[PET-MAD-S 1.6 (machine-learned potential)] AuGa3In2Sb6 (space group P3m1): cell volume (Z = 1) = 370.4 Å³
[PBEsol] TaWIr3Co3 (space group Amm2): volume of the unit cell = 209.7 Å³, number of formula units Z = 2
[PBEsol] AlBiCa2O6 (space group P21/c): unit cell volume = 234.2 Å³, number of atoms in the cell = 20
[PBE] Nb2O5 (space group Pbam): volume of the unit cell (Z = 2) = 250.0 Å³
[MACE-MPA-0 (machine-learned potential)] HfIr3WZr (space group R3m): unit-cell volume (hexagonal axes, 18 atoms) = 310.1 Å³
[r2SCAN+rVV10] La4MgN2Ti2Zn (space group I4/mmm): unit-cell volume (20 atoms) = 456.5 Å³, volume per atom = 22.82 Å³
[r2SCAN] S2TeZn3 (space group I-4m2): cell volume V (12 atoms) = 267.9 Å³, volume per atom = 22.33 Å³
[LDA] AlBa3O (space group Pm-3m): unit cell volume (Z = 1) = 151.1 Å³, volume per atom = 30.21 Å³
[r2SCAN] AlGdO3 perovskite (space group Pnma): conventional cell volume = 207.4 Å³, number of atoms in the cell = 20, volume per atom = 10.37 Å³
[PBE] Eu9O6N2Cl2 (space group R-3m): volume of the unit cell (hexagonal axes) = 1058 Å³, number of atoms in the cell = 57, volume per atom = 18.57 Å³
[GFN1-xTB (tight binding)] Ge4Sn (space group C2/m): unit-cell volume = 514.9 Å³, number of formula units Z = 4
[r2SCAN] coesite (O2Si): unit cell volume = 550.1 Å³, number of formula units Z = 16, volume per atom = 11.46 Å³